DFT results

## B20 CrGe, uniaxial strain ε = +0.75% along [111]
PBEsol+DMFT results
largest lasting moment of a d shell in the paramagnet: 0.948 μB
largest instantaneous moment of a d shell: 2.211 μB
mass enhancement of the quasiparticles: 1.991

## MnSc2Mg2S6, (110) film, roughly 10 angstroms thick, using the ordered phase's crystallographic axes, outermost sulfur atoms replaced by tellurium
PBEsol+DMFT results
largest lasting moment of a d shell in the paramagnet: 4.747 μB
largest instantaneous moment of a d shell: 4.775 μB

## W2NbS4Se2 (space group P-3m1)
PBEsol+DMFT results
largest lasting moment of a d shell in the paramagnet: 0.136 μB
largest instantaneous moment of a d shell: 1.674 μB
mass enhancement of the quasiparticles: 1.054

## NiPt3 (space group R-3m), (11-20) slab, 5.4 Å slab
PBEsol+DMFT results
largest lasting moment of a d shell in the paramagnet: 0.836 μB
largest instantaneous moment of a d shell: 1.072 μB

## Al3AgPtRu (space group Amm2)
PBEsol+DMFT results
largest lasting moment of a d shell in the paramagnet: 0.158 μB
largest instantaneous moment of a d shell: 1.397 μB
mass enhancement of the quasiparticles: 1.117

## Cu4AuRh (space group Pmmm)
PBEsol+DMFT results
largest lasting moment of a d shell in the paramagnet: 0.203 μB
largest instantaneous moment of a d shell: 1.152 μB
mass enhancement of the quasiparticles: 1.188

## MoHf3C2N2 (space group R-3m)
PBEsol+DMFT results
largest lasting moment of a d shell in the paramagnet: 0.102 μB
largest instantaneous moment of a d shell: 1.745 μB
mass enhancement of the quasiparticles: 1.055

## Co6PdMn (space group P-6m2)
PBEsol+DMFT results
largest lasting moment of a d shell in the paramagnet: 3.122 μB
largest instantaneous moment of a d shell: 3.421 μB

## NiPt7 (space group Fm-3m), (001)-plane biaxial strain: +2%
PBEsol+DMFT results
largest lasting moment of a d shell in the paramagnet: 0.813 μB
largest instantaneous moment of a d shell: 1.057 μB

## Ru2N (space group I4_1/amd)
PBEsol+DMFT results
largest lasting moment of a d shell in the paramagnet: 0.246 μB
largest instantaneous moment of a d shell: 1.613 μB
mass enhancement of the quasiparticles: 1.296

## CoGaF6 (space group R-3), under 10 GPa pressure
PBEsol+DMFT results
largest lasting moment of a d shell in the paramagnet: 3.807 μB
largest instantaneous moment of a d shell: 3.829 μB

## CrPt5 (space group Pm)
PBEsol+DMFT results
largest lasting moment of a d shell in the paramagnet: 3.327 μB
largest instantaneous moment of a d shell: 3.611 μB